Computed values

r²SCAN+rVV10 gives Sr2CaPbSe4 [P2/m] a hole mass (at 12° from [101]) of 0.51 m_e, a hole mass (along b) of 0.79 m_e and a hole mass (at 12° from [10−1]) of 2.9 m_e.

r2SCAN meta-GGA predicts that AgAlGe2O6 (110) [C2/c, No. 15] (top layer a half-occupied layer of O, then a half-occupied layer of O and Ag, from the bulk band edges) has a surface ionization energy of 7.82 eV.

HSEsol gives Na2Ti2As2O [I4/mmm, No. 139] a calculated least direct gap of 0.57 eV.

G0W0+BSE predicts that cubic sodium tantalate [Pm-3m, No. 221] has a binding energy of the lowest direct exciton of 0.371 eV, an energy of the lowest bright exciton of 4.075 eV and a refractive index at 589 nm with excitons of 2.296.